| formula | symmetry | theory | remark | result | lab value |
|---|---|---|---|---|---|
| C25H27N3O4 | P1 | r²SCAN+rVV10 | - | slope of E_g versus pressure -90.8 meV/GPa; theoretical band-gap deformation potential dE_g/d ln V 0.99 eV; theoretical slope of the minimum direct gap vs. ln(V/V_0) 0.99 eV; bulk modulus under hydrostatic loading 10.9 GPa | - |
| Sr3GeTe4 | Pmn21 | r²SCAN+rVV10 | - | slope of E_g versus pressure -36.4 meV/GPa; theoretical band-gap deformation potential dE_g/d ln V 1.23 eV; theoretical slope of the minimum direct gap vs. ln(V/V_0) 1.64 eV; bulk modulus under hydrostatic loading 33.7 GPa | - |
| Sr2NdSbO6 | P21/c | r²SCAN | 4f levels left out | slope of E_g versus pressure 41.0 meV/GPa; theoretical band-gap deformation potential dE_g/d ln V -5.60 eV; theoretical slope of the minimum direct gap vs. ln(V/V_0) -6.25 eV; bulk modulus under hydrostatic loading 137 GPa | - |
| C11H10F2O2 | P-1 | r²SCAN+rVV10 | - | slope of E_g versus pressure -98.8 meV/GPa; theoretical band-gap deformation potential dE_g/d ln V 1.04 eV; theoretical slope of the minimum direct gap vs. ln(V/V_0) 1.23 eV; bulk modulus under hydrostatic loading 10.5 GPa | - |
| ordered Hf0.5Zr0.5O2 | I41md | r²SCAN | - | slope of E_g versus pressure 14.4 meV/GPa; theoretical band-gap deformation potential dE_g/d ln V -3.12 eV; theoretical slope of the minimum direct gap vs. ln(V/V_0) -3.12 eV; bulk modulus under hydrostatic loading 216 GPa | - |
| Ruddlesden–Popper K2NiF4 | - | r²SCAN+U | - | slope of E_g versus pressure 26.2 meV/GPa; theoretical band-gap deformation potential dE_g/d ln V -1.44 eV; theoretical slope of the minimum direct gap vs. ln(V/V_0) -1.47 eV; d(log moment)/d(log volume) 0.02; bulk modulus under hydrostatic loading 54.9 GPa | bulk modulus 56.3 GPa (powder, 298 K, high-pressure XRD) |
| Sr3CaNi2W2O12 | P1 | r²SCAN+U | - | slope of E_g versus pressure -11.7 meV/GPa; theoretical band-gap deformation potential dE_g/d ln V 1.80 eV; d(log moment)/d(log volume) -0.01; bulk modulus under hydrostatic loading 155 GPa | - |
| NaSmSe2 | R-3m | r²SCAN+rVV10 | 4f levels left out | slope of E_g versus pressure -53.4 meV/GPa; theoretical band-gap deformation potential dE_g/d ln V 2.21 eV; theoretical slope of the minimum direct gap vs. ln(V/V_0) 1.28 eV; bulk modulus under hydrostatic loading 41.3 GPa | - |
| MgCd2O3 | Cmc21 | r²SCAN | - | slope of E_g versus pressure 17.7 meV/GPa; theoretical band-gap deformation potential dE_g/d ln V -1.92 eV; theoretical slope of the minimum direct gap vs. ln(V/V_0) -1.92 eV; bulk modulus under hydrostatic loading 109 GPa | - |
| Ba3YIrO6 | R-3c | r²SCAN | - | slope of E_g versus pressure 20.1 meV/GPa; theoretical band-gap deformation potential dE_g/d ln V -2.21 eV; theoretical slope of the minimum direct gap vs. ln(V/V_0) -2.27 eV; bulk modulus under hydrostatic loading 110 GPa | - |
| α-RuP4 | P21/c | r²SCAN | - | slope of E_g versus pressure -3.4 meV/GPa; theoretical band-gap deformation potential dE_g/d ln V 0.54 eV; theoretical slope of the minimum direct gap vs. ln(V/V_0) 0.16 eV; bulk modulus under hydrostatic loading 157 GPa | - |
| cubic spinel CdIn2O4 | - | r²SCAN | - | slope of E_g versus pressure 28.7 meV/GPa; theoretical band-gap deformation potential dE_g/d ln V -4.23 eV; theoretical slope of the minimum direct gap vs. ln(V/V_0) -4.11 eV; bulk modulus under hydrostatic loading 148 GPa | - |
| Cd2ZnSe3 | Imm2 | r²SCAN+rVV10 | - | slope of E_g versus pressure 43.2 meV/GPa; theoretical band-gap deformation potential dE_g/d ln V -2.51 eV; theoretical slope of the minimum direct gap vs. ln(V/V_0) -2.51 eV; bulk modulus under hydrostatic loading 58.1 GPa | - |
| NbV2Al | Fm-3m | r²SCAN | - | slope of E_g versus pressure -6.1 meV/GPa; theoretical band-gap deformation potential dE_g/d ln V 0.88 eV; theoretical slope of the minimum direct gap vs. ln(V/V_0) 0.88 eV; d(log moment)/d(log volume) 1.05; bulk modulus under hydrostatic loading 144 GPa | - |
| C10H16Cl6 | C2/c | r²SCAN+rVV10 | - | slope of E_g versus pressure -191 meV/GPa; theoretical band-gap deformation potential dE_g/d ln V 2.50 eV; theoretical slope of the minimum direct gap vs. ln(V/V_0) 0.70 eV; bulk modulus under hydrostatic loading 13.1 GPa | - |
| LaAuOSe | P4bm | r²SCAN | - | slope of E_g versus pressure 31.7 meV/GPa; theoretical band-gap deformation potential dE_g/d ln V -2.37 eV; theoretical slope of the minimum direct gap vs. ln(V/V_0) -2.37 eV; bulk modulus under hydrostatic loading 74.9 GPa | - |
| Mn(SO4)2 | R3 | r²SCAN+U | - | slope of E_g versus pressure 94.9 meV/GPa; theoretical band-gap deformation potential dE_g/d ln V -5.05 eV; theoretical slope of the minimum direct gap vs. ln(V/V_0) -5.33 eV; d(log moment)/d(log volume) 0.71; bulk modulus under hydrostatic loading 53.2 GPa | - |
| LiAlS3O6Cl4 | Pnma | r²SCAN+rVV10 | - | slope of E_g versus pressure 140 meV/GPa; theoretical band-gap deformation potential dE_g/d ln V -1.75 eV; theoretical slope of the minimum direct gap vs. ln(V/V_0) -1.67 eV; bulk modulus under hydrostatic loading 12.5 GPa | - |
| Re3S4Br | P21/c | r²SCAN | - | slope of E_g versus pressure -40.2 meV/GPa; theoretical band-gap deformation potential dE_g/d ln V 0.60 eV; theoretical slope of the minimum direct gap vs. ln(V/V_0) 0.47 eV; bulk modulus under hydrostatic loading 15.0 GPa | - |
| Ag2ZnSiTe4 | I-4 | r²SCAN+rVV10 | - | slope of E_g versus pressure 60.9 meV/GPa; theoretical band-gap deformation potential dE_g/d ln V -3.05 eV; theoretical slope of the minimum direct gap vs. ln(V/V_0) -3.05 eV; bulk modulus under hydrostatic loading 50.1 GPa | - |
| MnSiF6 | P21/c | r²SCAN+U | - | slope of E_g versus pressure 21.2 meV/GPa; theoretical band-gap deformation potential dE_g/d ln V -0.57 eV; theoretical slope of the minimum direct gap vs. ln(V/V_0) -0.57 eV; d(log moment)/d(log volume) 0.00; bulk modulus under hydrostatic loading 26.8 GPa | - |
| Ba2Ag2ZnO2Se2 | Cmce | r²SCAN | - | slope of E_g versus pressure 31.7 meV/GPa; theoretical band-gap deformation potential dE_g/d ln V -1.75 eV; theoretical slope of the minimum direct gap vs. ln(V/V_0) -1.75 eV; bulk modulus under hydrostatic loading 55.4 GPa | - |
| ZnS | P3m1 | r²SCAN | - | slope of E_g versus pressure 58.6 meV/GPa; theoretical band-gap deformation potential dE_g/d ln V -4.60 eV; theoretical slope of the minimum direct gap vs. ln(V/V_0) -4.60 eV; bulk modulus under hydrostatic loading 78.5 GPa | ZnS (phase not stated): pressure slope of the gap 57 meV/GPa (direct gap E0); ZnS (zincblende, F-43m): bulk modulus 75 GPa |
| BaMnO3 | P63cm | r²SCAN+U | - | slope of E_g versus pressure 3.2 meV/GPa; theoretical band-gap deformation potential dE_g/d ln V -0.24 eV; theoretical slope of the minimum direct gap vs. ln(V/V_0) -0.24 eV; d(log moment)/d(log volume) 0.31; bulk modulus under hydrostatic loading 75.0 GPa | - |
| NaBa4B10O18ClF2 | P21/c | r²SCAN | - | slope of E_g versus pressure 53.4 meV/GPa; theoretical band-gap deformation potential dE_g/d ln V -4.15 eV; theoretical slope of the minimum direct gap vs. ln(V/V_0) -4.15 eV; bulk modulus under hydrostatic loading 77.7 GPa | - |
| LaAuTe2 | Pbcm | r²SCAN+rVV10 | - | slope of E_g versus pressure -48.7 meV/GPa; theoretical band-gap deformation potential dE_g/d ln V 2.39 eV; theoretical slope of the minimum direct gap vs. ln(V/V_0) 2.60 eV; bulk modulus under hydrostatic loading 49.0 GPa | - |
| C9H10N3O9Sm | P-1 | r²SCAN+rVV10 | 4f levels left out | slope of E_g versus pressure -78.3 meV/GPa; theoretical band-gap deformation potential dE_g/d ln V 1.60 eV; theoretical slope of the minimum direct gap vs. ln(V/V_0) 1.63 eV; bulk modulus under hydrostatic loading 20.5 GPa | - |
| InSb3Te6 | P21/m | r²SCAN+rVV10 | - | slope of E_g versus pressure -4.2 meV/GPa; theoretical band-gap deformation potential dE_g/d ln V 0.09 eV; theoretical slope of the minimum direct gap vs. ln(V/V_0) 1.23 eV; bulk modulus under hydrostatic loading 22.3 GPa | - |
| Sr6YRh(BO3)6 | R-3 | r²SCAN | - | slope of E_g versus pressure 13.6 meV/GPa; theoretical band-gap deformation potential dE_g/d ln V -1.23 eV; theoretical slope of the minimum direct gap vs. ln(V/V_0) -1.14 eV; bulk modulus under hydrostatic loading 90.1 GPa | - |
| melilite-type Ca2ZnSi2O7 | - | r²SCAN | - | slope of E_g versus pressure 32.4 meV/GPa; theoretical band-gap deformation potential dE_g/d ln V -3.24 eV; theoretical slope of the minimum direct gap vs. ln(V/V_0) -1.61 eV; bulk modulus under hydrostatic loading 99.8 GPa | - |